[PBEsol] CoPt2Ni (R-3m): volume = 13.0 Å³ per atom
[r2SCAN+rVV10] non-crystalline Si–B–Al–O–N (26 at.% Si, 11.8 at.% B, 4.2 at.% Al, 22 at.% O and 36 at.% N) (remark: a learned potential made the glass): longitudinal elastic wave speed = 8.89 km/s, shear wave speed = 5.07 km/s
[r2SCAN] W2NbS5Te (P3m1): calculated band gap = 0.00 eV
[r2SCAN+rVV10] non-crystalline AsTeSe (atomic ratio As:Te:Se = 19:34:47) (remark: a learned potential made the glass; this method failed its lab check; its conductivities tend to be low): Allen–Feldman thermal conductivity κ_AF at T = 100 K = 0.128 W/(m K), Allen–Feldman thermal conductivity κ_AF at T = 150 K = 0.133 W/(m K), Allen–Feldman thermal conductivity κ_AF at T = 200 K = 0.135 W/(m K), Allen–Feldman thermal conductivity κ_AF at T = 250 K = 0.136 W/(m K), Allen–Feldman thermal conductivity κ_AF at T = 400 K = 0.137 W/(m K), Allen–Feldman thermal conductivity κ_AF at T = 500 K = 0.138 W/(m K)
[r2SCAN] Ba2EuNbO6 (No. 12): phonon mean free path at 50% cumulative lattice thermal conductivity at room temperature (BTE, r2SCAN) = 2.1 nm, four-phonon scattering fraction for heat-carrying modes at room temperature from the Boltzmann transport equation with r2SCAN = 20.5 %
[r2SCAN] Hf4FeBi2 (I4/mcm): V_zz(Bi) = 16.4 ×10²¹ V/m², (V_xx − V_yy)/V_zz at the Bi site = 0.30, magnitude of C_Q(Bi) = 168 MHz, frequency of the uppermost Bi NQR line = 27.8 MHz
[r2SCAN] BP (001)/LaSi2 interface: γ_int = 0.19 J m-2
[r2SCAN] SrDy2CuO5 (No. 62): minimum copper–oxygen bond distance d_min = 1.95 Å, minimum dysprosium–oxygen bond distance d_min = 2.26 Å, minimum strontium–oxygen bond distance d_min = 2.45 Å
[r2SCAN] LuNpO4 (No. 123): Np magnetic moment = 1.91 μB, O magnetic moment = -0.04 μB
[r2SCAN+rVV10] Rb2Cd2InCl7 (No. 139): m*_DOS (electrons) = 0.57 mₑ, CB effective density of states at room temperature = 1.1e+19 cm⁻³, gap to the next-higher conduction band = 1.08 eV, effective mass of holes = 2.1 mₑ, DOS effective mass m*_DOS (holes) = 4.2 mₑ, effective valence band density of states (300 K) = 2.2e+20 cm⁻³
[r2SCAN] GeNb5Se8 (No. 12): G = 29 GPa, E = 76 GPa
[r2SCAN+rVV10] Ba2Sr3Sb3 (No. 193): V_zz(Ba) = 6.00 ×10²¹ V/m², (V_xx − V_yy)/V_zz at the Ba site = 0.00, magnitude of C_Q(Ba) = 34.2 MHz, frequency of the uppermost Ba NQR line = 17.1 MHz, V_zz(Sr) = -6.19 ×10²¹ V/m², (V_xx − V_yy)/V_zz at the Sr site = 0.50